Calculated properties

| Crystal | Symmetry | Case | Functional | Remark | Result | experiment |
|---|---|---|---|---|---|---|
| MnCu<sub>3</sub> | Pmmn | - | r2SCAN | - | energy above hull 16 meV/atom; cohesive energy 3.76 eV/atom; states at Fermi level 0.34 per eV per atom; unenhanced Sommerfeld coefficient 3.24 mJ/(mol K²); density 8.33 g/cm³ | - |
| BaIn3 | Cmcm | - | r2SCAN | - | energy above hull 74 meV/atom; cohesive energy 2.80 eV/atom; states at Fermi level 0.38 per eV per atom; unenhanced Sommerfeld coefficient 3.56 mJ/(mol K²); density 6.46 g/cm³ | - |
| Y2Rh4Cu2B | I4/mmm | - | r2SCAN | - | energy above hull 0.0 meV/atom; cohesive energy 5.56 eV/atom; states at Fermi level 0.21 per eV per atom; unenhanced Sommerfeld coefficient 4.50 mJ/(mol K²); density 9.07 g/cm³ | - |
| Mg<sub>3</sub>MoN<sub>3</sub> | Cmcm | - | r2SCAN | - | isochoric heat capacity (50 K) 11.2 J/(mol K); isochoric heat capacity (100 K) 46.2 J/(mol K); isochoric heat capacity (200 K) 105.0 J/(mol K); isochoric heat capacity (298 K) 133.7 J/(mol K); isochoric heat capacity (600 K) 161.7 J/(mol K); isochoric heat capacity (1000 K) 170.1 J/(mol K) | - |
| Ba<sub>2</sub>CuScO<sub>4</sub> | P4/mmm | - | r2SCAN | - | vibrational entropy (50 K) 22.4 J/(mol K); vibrational entropy (100 K) 71.2 J/(mol K); vibrational entropy (200 K) 156.8 J/(mol K); vibrational entropy (298 K) 220.0 J/(mol K); vibrational entropy (600 K) 347.2 J/(mol K); vibrational entropy (1000 K) 445.6 J/(mol K) | - |
| Pt2TiAl | C2/m | - | r2SCAN | - | energy above hull 40 meV/atom; cohesive energy 5.93 eV/atom; states at Fermi level 0.35 per eV per atom; unenhanced Sommerfeld coefficient 3.28 mJ/(mol K²); density 12.88 g/cm³; formation energy with spin-orbit coupling -0.996 eV/atom | - |
| Mg6CoMnO8 | P4/mmm | - | r²SCAN+U | - | isochoric heat capacity (50 K) 13 J/(mol K); isochoric heat capacity (100 K) 85 J/(mol K); isochoric heat capacity (200 K) 234 J/(mol K); isochoric heat capacity (298 K) 307 J/(mol K); isochoric heat capacity (600 K) 373 J/(mol K); isochoric heat capacity (1000 K) 389 J/(mol K) | - |
| C6H6N9Na3O3 | P-62c | - | r²SCAN+rVV10 | - | vibrational entropy (50 K) 30 J/(mol K); vibrational entropy (100 K) 111 J/(mol K); vibrational entropy (200 K) 270 J/(mol K); vibrational entropy (298 K) 400 J/(mol K); vibrational entropy (600 K) 702 J/(mol K); vibrational entropy (1000 K) 975 J/(mol K) | - |
| Y<sub>2</sub>AlB<sub>2</sub> | Cmmm | - | r2SCAN | - | energy above hull 71 meV/atom; cohesive energy 5.34 eV/atom; states at Fermi level 0.34 per eV per atom; unenhanced Sommerfeld coefficient 3.95 mJ/(mol K²); density 4.56 g/cm³ | - |
| Sc<sub>2</sub>CoP | Amm2 | - | r2SCAN | - | energy above hull 36 meV/atom; cohesive energy 5.00 eV/atom; states at Fermi level 0.44 per eV per atom; unenhanced Sommerfeld coefficient 4.16 mJ/(mol K²); density 4.46 g/cm³ | - |
| Sr<sub>2</sub>Zn<sub>3</sub> | Immm | - | r2SCAN | - | energy above hull 6 meV/atom; cohesive energy 1.82 eV/atom; states at Fermi level 0.46 per eV per atom; unenhanced Sommerfeld coefficient 5.45 mJ/(mol K²); density 4.69 g/cm³ | - |
| HgZn<sub>3</sub>Se<sub>4</sub> | Pmn2<sub>1</sub> | - | r²SCAN+rVV10 | - | vibrational entropy (50 K) 54.4 J/(mol K); vibrational entropy (100 K) 128.0 J/(mol K); vibrational entropy (200 K) 240.8 J/(mol K); vibrational entropy (298 K) 315.2 J/(mol K); vibrational entropy (600 K) 451.2 J/(mol K); vibrational entropy (1000 K) 552.0 J/(mol K) | - |
| CdAlBiS | R3m | - | PET-OMAD-S (machine-learned potential) | - | entropy at 298.15 K 153.48 J/(mol K) | - |
| Ti<sub>3</sub>In<sub>3</sub>Al<sub>2</sub> | P-62m | - | r2SCAN | - | energy above hull 79 meV/atom; cohesive energy 3.82 eV/atom; states at Fermi level 0.63 per eV per atom; unenhanced Sommerfeld coefficient 11.84 mJ/(mol K²); density 6.06 g/cm³ | - |
| Pd<sub>6</sub>AuIn<sub>5</sub> | Immm | - | r2SCAN | - | energy above hull 8 meV/atom; cohesive energy 3.87 eV/atom; states at Fermi level 0.34 per eV per atom; unenhanced Sommerfeld coefficient 9.6 mJ/(mol K²); density 11.35 g/cm³; formation energy with spin-orbit coupling -0.530 eV/atom | - |
| YSc<sub>4</sub> | I4/mmm | - | r2SCAN | - | energy above hull 79 meV/atom; cohesive energy 3.97 eV/atom; states at Fermi level 1.11 per eV per atom; unenhanced Sommerfeld coefficient 13.05 mJ/(mol K²); density 3.31 g/cm³ | - |
| AgSn<sub>2</sub>Sb<sub>2</sub> | C2/m | - | r²SCAN+rVV10 | - | energy above hull 85 meV/atom; cohesive energy 3.07 eV/atom; states at Fermi level 0.33 per eV per atom; unenhanced Sommerfeld coefficient 3.85 mJ/(mol K²); density 7.05 g/cm³; formation energy with spin-orbit coupling 0.075 eV/atom | - |
| BaRuIn<sub>4</sub> | Pmma | - | r2SCAN | - | energy above hull 81 meV/atom; cohesive energy 3.34 eV/atom; states at Fermi level 0.59 per eV per atom; unenhanced Sommerfeld coefficient 8.28 mJ/(mol K²); density 7.47 g/cm³ | - |
| Pr3TiSb5 | P63/mcm | - | r²SCAN+rVV10 | 4f levels left out | energy above hull 25 meV/atom; states at Fermi level 0.35 per eV per atom; unenhanced Sommerfeld coefficient 7.47 mJ/(mol K²); density 7.38 g/cm³; formation energy with spin-orbit coupling -1.092 eV/atom | - |
| Mg2CrSO8 | Amm2 | - | PET-OMAD-S (machine-learned potential) | - | mean linear thermal expansion coefficient at 300 K 14.04 10⁻⁶/K; mean Grüneisen parameter at 300 K 1.053; heat capacity at constant pressure at 300 K 206.5 J/(mol K); entropy at 298.15 K 197.9 J/(mol K) | - |
| Nb<sub>4</sub>WGe<sub>3</sub> | I4/mcm | - | PBEsol+DMFT | - | electronic heat capacity coefficient γ 12.576 mJ/(mol K²) | - |
| double perovskite Sr<sub>2</sub>HoRuO<sub>6</sub> | - | - | r2SCAN | - | vibrational entropy (50 K) 18 J/(mol K); vibrational entropy (100 K) 65 J/(mol K); vibrational entropy (200 K) 158 J/(mol K); vibrational entropy (298 K) 233 J/(mol K); vibrational entropy (600 K) 388 J/(mol K); vibrational entropy (1000 K) 511 J/(mol K) | - |
| UBN | Cmcm | - | r2SCAN | - | energy above hull 0.0 meV/atom; cohesive energy 6.70 eV/atom; states at Fermi level 0.28 per eV per atom; unenhanced Sommerfeld coefficient 1.98 mJ/(mol K²); density 12.22 g/cm³; formation energy with spin-orbit coupling -1.244 eV/atom | density 12.39 g/cm³ (orthorhombic, X-ray density from lattice parameters, X-ray diffraction) |
| TiV<sub>3</sub>In<sub>2</sub>Ge<sub>2</sub> | P3m1 | - | PBEsol+DMFT | - | electronic heat capacity coefficient γ 23.872 mJ/(mol K²) | - |
| V3Os5CuGe | R3m | element: Ge | r²SCAN, harmonic, at constant volume | - | harmonic heat capacity at 298 K by r2SCAN 232 J/(mol K) | - |
| Mo<sub>3</sub>WN<sub>4</sub> | P-6m2 | - | PBEsol+DMFT | - | electronic heat capacity coefficient γ 10.456 mJ/(mol K²) | - |
| Sc<sub>3</sub>Co | P6<sub>3</sub>/mmc | in the unit cell of Sc<sub>3</sub>Sn | PBEsol+DMFT | - | electronic heat capacity coefficient γ 23.408 mJ/(mol K²) | - |
| ZnSnSbP | Cc | - | r²SCAN+rVV10 | - | vibrational entropy (50 K) 20.4 J/(mol K); vibrational entropy (100 K) 53.2 J/(mol K); vibrational entropy (200 K) 105.2 J/(mol K); vibrational entropy (298 K) 141.2 J/(mol K); vibrational entropy (600 K) 208.0 J/(mol K); vibrational entropy (1000 K) 258.4 J/(mol K) | - |
| Co<sub>2</sub>HfGe<sub>2</sub> | I4/mmm | - | PBEsol+DMFT | - | electronic heat capacity coefficient γ 9.940 mJ/(mol K²) | - |
| FeMg<sub>6</sub>Ge<sub>2</sub> | P-62m | -3% equibiaxial strain in (11-20) | PBEsol+DMFT | - | electronic heat capacity coefficient γ 106.74 mJ/(mol K²) | - |
| D023 Pd<sub>3</sub>In | - | - | r2SCAN | - | energy above hull 0.0 meV/atom; cohesive energy 4.18 eV/atom; states at Fermi level 0.19 per eV per atom; unenhanced Sommerfeld coefficient 1.80 mJ/(mol K²); density 11.28 g/cm³ | - |
| Cu2Al2TeSe3 | C2 | - | r2SCAN | - | vibrational entropy (50 K) 36.8 J/(mol K); vibrational entropy (100 K) 101.6 J/(mol K); vibrational entropy (200 K) 204.0 J/(mol K); vibrational entropy (298 K) 275.2 J/(mol K); vibrational entropy (600 K) 408.8 J/(mol K); vibrational entropy (1000 K) 509.6 J/(mol K) | - |